MgPt12In3 (space group No. 123) by r²SCAN => average QTAIM charge of Mg 1.66 e, average QTAIM charge of Pt -0.43 e, average QTAIM charge of In 1.15 e
Ni4RuPt3 (space group No. 12) by r²SCAN => average QTAIM charge of Ni 0.33 e, average QTAIM charge of Ru 0.19 e, average QTAIM charge of Pt -0.51 e
Sc6ZnP2Se3 (space group No. 12) by r²SCAN => average QTAIM charge of Sc 1.62 e, average QTAIM charge of Zn -1.62 e, average QTAIM charge of P -1.90 e, average QTAIM charge of Se -1.44 e
YClF2 (space group No. 63) by r²SCAN => average QTAIM charge of Y 2.37 e, average QTAIM charge of Cl -0.74 e, average QTAIM charge of F -0.81 e